Computed values

VRhGe (space group F-43m, No. 216) was studied in CAM-B3LYP (remark: doubtful: the k-points may have missed a band edge, or a crossing of bands), where its computed smallest direct gap equals 4.231 eV.
SrMgO₄ (space group C2, No. 5) was studied in RS-DDH, where its computed smallest direct gap equals 6.593 eV and its median energy of the optical transitions equals 13.13 eV.
Ag₂Bi₂O₂SSe (space group P4mm, No. 99) was studied in GW (G0W0@r2SCAN), where its computed smallest direct gap equals 1.353 eV.
Ba₄SnSiO₈ (space group Pm, No. 6) was studied in HSE06, where its computed smallest direct gap equals 4.948 eV.
Sn₂Pb₂S₂TeSe (space group Pm, No. 6) (uniaxially strained by +1.2% along [100]) was studied in evGW0@r2SCAN, where its computed smallest direct gap equals 1.426 eV.
Within HSE06, Pb₂HfZrO₆ (space group P4/mmm, No. 123) is found to have a computed smallest direct gap of 3.527 eV.
Within HLE17, Ba₃SrNb₂O₉ (space group P-3m1, No. 164) ((10-10) in-plane biaxial strain of -4.5%) is found to have a computed smallest direct gap of 3.224 eV.
Within HSE06, scheelite strontium tungsten oxide is found to have a computed smallest direct gap of 6.073 eV.
InGaSSe (space group R3m) was studied in vdW-DF3-opt1, where its computed smallest direct gap equals 0.463 eV.
Within mTASK, GaAl3BP5 (space group R3m) (+2% biaxial strain in the (0001) plane) is found to have a computed smallest direct gap of 1.531 eV.
Within r2SCAN+D3(BJ)-ATM, SrCdBiF (space group P4/nmm) is found to have a computed smallest direct gap of 0.932 eV.
In experiments on unstrained ZnTiO3 (R-3), the band gap is 3.1 eV. LiNbO3-type zinc metatitanate ((0001) in-plane biaxial strain of +3%) was studied in HSE06, where its computed smallest direct gap equals 4.661 eV.
Within LDA (VWN), AcFBrI (space group R3m, No. 160) is found to have a computed smallest direct gap of 3.410 eV.
Within vdW-DF2, PtIn₂GeO₆ (space group R3, No. 146) (ε = +3.6% along [0001], all other strain components zero) is found to have a computed smallest direct gap of 1.050 eV.
When ZnGeAs2 (I-42d) at ambient pressure is measured, the band gap is 1.16 eV (thermal gap, extrapolated to 0 K, conductivity). Within HSE06, chalcopyrite ZnGeAs2 (space group I-42d) (at 2 GPa) is found to have a computed smallest direct gap of 1.217 eV.
Within HSE06+D3(BJ), CH2ClI (space group Pna21) (-1% biaxial strain in the (001) plane) is found to have a computed smallest direct gap of 4.643 eV and a hole mass (harmonic mean over directions) of 2.389 m_e.